Calculated properties

At the r²SCAN level, Sr4ThN4 (strontium thorium nitride) in C2/m, monoclinic shows an energy above hull of 54 meV/atom, a cohesive energy of 4.59 eV/atom, a states at Fermi level of 0.03 per eV per atom, an unenhanced Sommerfeld coefficient of 0.63 mJ/(mol K²), a density of 5.51 g/cm³ and a formation energy with spin-orbit coupling of -1.008 eV/atom.

According to r²SCAN, intermetallic YScRh2Ga4 in Amm2, orthorhombic has an energy above hull of 45 meV/atom, a cohesive energy of 4.62 eV/atom, a states at Fermi level of 0.60 per eV per atom, an unenhanced Sommerfeld coefficient of 11.28 mJ/(mol K²) and a density of 7.43 g/cm³.